MgAl2TeS6 (space group C2/c), at 300 K by r2SCAN => 3rd-order/2nd-order force ratio in percent for thermal displacements with classical statistics 18, percentage contribution of four-phonon processes to the scattering of heat-carrying phonons 11, Wigner coherence term as a percentage of total κ_L 9
α-KGdW, at 600 K by r2SCAN => 3rd-order/2nd-order force ratio in percent for thermal displacements with classical statistics 20, percentage contribution of four-phonon processes to the scattering of heat-carrying phonons 16, Wigner coherence term as a percentage of total κ_L 33